Calculated properties

[r2SCAN meta-GGA] Ba4NiP (P2/m), on the lattice of Ba4PtP: mean distance to the nearest neighbour = 3.106 Å, mean distance from the Ni site to its 6 nearest neighbours = 3.144 Å
[r2SCAN meta-GGA] Ti5Bi4 (I4/m): states at the Fermi level = 0.54 per eV per atom
[r2SCAN meta-GGA] MgSc₃Ni₂ (P4/mmm): lattice constant a = 3.167 Å, lattice constant c = 10.92 Å, density = 4.192 g/cm³, mean distance to the nearest neighbour = 2.781 Å, shortest distance between two atoms = 2.692 Å
[HSE06 hybrid DFT] zinc-blende GaP (F-43m), W substituting for Ga, 1 in 16 (remark: doubtful): theoretical widest gap near the Fermi level = 0.631 eV [measured: GaP (F-43m): band gap 2.25 eV (p-type)]
[r2SCAN meta-GGA] InGa₄Bi (P6/mmm): width of hyperbolic range = 0.00 eV, mean interband ε2 from 800 to 2500 nm = 66
[HISS] Bi₃AsSe₂ (C2/c), (010)-oriented surface, 13.8 Å film (remark: doubtful: it includes the strain energy of another functional's geometry): surface energy = 0.1 J/m²
[r2SCAN+rVV10] CaGaAlSe₄ (P4/nbm), at 600 K: lattice thermal conductivity = 1.2 W/(m K), isotopically pure lattice thermal conductivity = 1.3 W/(m K), lattice thermal conductivity in 100 nm grains = 1.0 W/(m K), lattice thermal diffusivity = 0.76 mm²/s, isochoric heat capacity = 1.64 MJ/(m³ K), heat capacity weighted anharmonic linewidth percent of frequency = 4.5
[DFT-LDA] Al₂SSeTe (Cm): volume = 25 Å³ per atom